Calculated properties

RbTaP2O8 [C2/m], neutral O vacancy (site 1 of 3), 36-atom cell
functional: r2SCAN
maximum host-atom displacement Δr<sub>max</sub>: 0.486 Å